DFT results

DFT-r2SCAN gives orthorhombic TiSi₃C₄ (space group Amm2) a lowest q = 0 optical phonon frequency ν_opt (minus sign if imaginary) of 199.1 1/cm, a κl,avg (300 K) of 135.3 W/mK and a direction-averaged lattice contribution to the thermal conductivity at 300 K with every element isotopically pure of 150.5 W/mK.
DFT-PBEsol predicts that tetragonal K₂Li₂SeTe (space group P4mm) has a lowest q = 0 optical phonon frequency ν_opt (minus sign if imaginary) of 79.40 1/cm, a κl,avg (300 K) of 1.969 W/mK, an in-plane (⊥ c) lattice thermal conductivity at 300 K of 2.361 W/mK, a c-axis phonon thermal conductivity κph at T = 300 K of 1.184 W/mK, a direction-averaged lattice contribution to the thermal conductivity at 300 K with every element isotopically pure of 2.014 W/mK and an orientationally averaged electronic relative permittivity εr,∞ of 4.387.
SevenNet-l3i5 (machine-learned potential) predicts that tetragonal Sr₄Sb₂O (space group I4mm) has a lowest q = 0 optical phonon frequency ν_opt (minus sign if imaginary) of 56.93 1/cm.
DFT-PBEsol predicts that Pt2AgAu5 (space group I4/mmm) (-3% uniaxial strain along [110], other dimensions held) has a lowest q = 0 optical phonon frequency ν_opt (minus sign if imaginary) of 63.58 1/cm.
PET-OMat-S (machine-learned potential) predicts that trigonal In₄Ga₂P₃As₃ (space group P3m1) (at a pressure of 2 GPa) has a lowest q = 0 optical phonon frequency ν_opt (minus sign if imaginary) of 30.68 1/cm.
DFT-r2SCAN gives Pb3SnO6 (space group R-3) (+2% uniaxial strain along [11-20], other dimensions held) a lowest q = 0 optical phonon frequency ν_opt (minus sign if imaginary) of 62.01 1/cm, an orientationally averaged electronic relative permittivity εr,∞ of 6.620 and a n_avg (long-wavelength limit, mean over directions) of 2.573.
DFT-PBEsol gives tetragonal TlNaCdSnS₄ (space group I-4) a lowest q = 0 optical phonon frequency ν_opt (minus sign if imaginary) of 39.84 1/cm, an orientationally averaged electronic relative permittivity εr,∞ of 6.279, a n_avg (long-wavelength limit, mean over directions) of 2.506 and a Δn (ne − no) of -0.162.
DFT-PBEsol predicts that monoclinic RbLiMgO₂ (space group C2/m) has a lowest q = 0 optical phonon frequency ν_opt (minus sign if imaginary) of 42.44 1/cm.
SevenNet-l3i5 (machine-learned potential) predicts that tetragonal MgZr₂Au₃ (space group P4/mmm) (in the unit cell of MgTi₂Au₃) (remark: doubtful: it relaxed to a cell whose proportions differ from the given one's by over 8%) has a lowest q = 0 optical phonon frequency ν_opt (minus sign if imaginary) of 62.89 1/cm.
PBEsol+D3(BJ) gives trigonal GaAl₃As₂Sb₂ (space group P3m1) a lowest q = 0 optical phonon frequency ν_opt (minus sign if imaginary) of 39.91 1/cm.
SevenNet-0 (machine-learned potential) predicts that monoclinic LuInTa₂O₈ (space group Cm) has a lowest q = 0 optical phonon frequency ν_opt (minus sign if imaginary) of 53.26 1/cm.
PET-OMat-S (machine-learned potential) predicts that kotulskite (palladium monotelluride) (ε_[0001] = -0.75%, uniaxial) has a lowest q = 0 optical phonon frequency ν_opt (minus sign if imaginary) of 66.98 1/cm.
AM05 gives cubic LiTiRhPb (space group F-43m) (ε_[001] = +1%, uniaxial) a lowest q = 0 optical phonon frequency ν_opt (minus sign if imaginary) of 159.8 1/cm, an orientationally averaged electronic relative permittivity εr,∞ of 22.75 and a n_avg (long-wavelength limit, mean over directions) of 4.770.
PET-OMat-S (machine-learned potential) predicts that tetragonal PbSnAs₂ (space group I-42d) (in the unit cell of CdSnAs₂) has a lowest q = 0 optical phonon frequency ν_opt (minus sign if imaginary) of -35.38 1/cm.
DFT-r2SCAN gives tetragonal In₂GaAl₂P₅ (space group I-4m2) a lowest q = 0 optical phonon frequency ν_opt (minus sign if imaginary) of 61.68 1/cm, a κl,avg (300 K) of 32.78 W/mK, an in-plane (⊥ c) lattice thermal conductivity at 300 K of 39.77 W/mK and a direction-averaged lattice contribution to the thermal conductivity at 300 K with every element isotopically pure of 33.12 W/mK.
MACE-MPA-0 (machine-learned potential) gives rhombohedral FeAsF₆ (space group R-3) (remark: not the ground state; doubtful: it relaxed to a cell whose proportions differ from the given one's by over 8%) a lowest q = 0 optical phonon frequency ν_opt (minus sign if imaginary) of 42.96 1/cm.
DFT-PBEsol predicts that AlGa3N3As (space group Cm) has a lowest q = 0 optical phonon frequency ν_opt (minus sign if imaginary) of 74.02 1/cm.
DFT (LDA) gives Y2AlInI8 (space group P-1) a lowest q = 0 optical phonon frequency ν_opt (minus sign if imaginary) of 22.56 1/cm.
PET-MAD-S 1.6+D3(BJ) (machine-learned potential) predicts that CuAu-type copper indium sulfide ((001)-plane biaxial strain: +0.5%) has a lowest q = 0 optical phonon frequency ν_opt (minus sign if imaginary) of 62.38 1/cm.
DFT-PBEsol predicts that VSe (space group P63/mmc) (remark: not the ground state) has a lowest q = 0 optical phonon frequency ν_opt (minus sign if imaginary) of 143.4 1/cm.
DFT-PBEsol gives orthorhombic BaCaCdAs₂ (space group Cmc2₁) a lowest q = 0 optical phonon frequency ν_opt (minus sign if imaginary) of 60.47 1/cm.
PET-OMAD-S (machine-learned potential) predicts that triclinic BeAg₂SnTe₃Se (space group P1) has a lowest q = 0 optical phonon frequency ν_opt (minus sign if imaginary) of 30.98 1/cm.
SevenNet-l3i5+D3(BJ) (machine-learned potential) gives monoclinic sulphur trioxide (space group P2₁/c) a lowest q = 0 optical phonon frequency ν_opt (minus sign if imaginary) of 34.59 1/cm.
DFT-r2SCAN gives triclinic Na₂Ba₂UO₂S₄ (space group P-1) ((001)-plane biaxial strain: +3%) a lowest q = 0 optical phonon frequency ν_opt (minus sign if imaginary) of 76.62 1/cm, an orientationally averaged electronic relative permittivity εr,∞ of 4.582 and a n_avg (long-wavelength limit, mean over directions) of 2.141.